Al (111) (Fm-3m) on top of TiSb2 (112) (I4/mcm) / r2SCAN+rVV10 / work per unit area to separate the interface into two free surfaces 1.46 J/m2 / shortest interatomic distance across the interface 2.78 Å / work function of Al minus that of TiSb2 -0.497 eV
La8GaSb5 (I-4) / r2SCAN+rVV10 / occupation n_4p per Ga atom 2.2 / occupied Ga 4p band centre relative to EF -0.95 eV / occupation n_5s per Sb atom 1.5 / occupied Sb 5s band centre relative to EF -9.29 eV / occupation n_5p per Sb atom 3.6 / occupied Sb 5p band centre relative to EF -2.57 eV